When tetragonal ordered Al₂CSe₀.₅S₀.₅ (I-4) is calculated with derived from AMSET without the carriers' screening of phonons (r2SCAN's bands fitted to HSE06's, with spin-orbit coupling), and from the phonons' Boltzmann equation (r2SCAN), the peak p-type ZT at 900 K with the lattice thermal conductivity scaled from 300 K is 0.205.